* CeZn₃As₃ (space group #40): r²SCAN distance to the convex hull 0.0 meV atom⁻¹, cohesion energy 3.12 eV atom⁻¹, mass density 6.04 g cm⁻³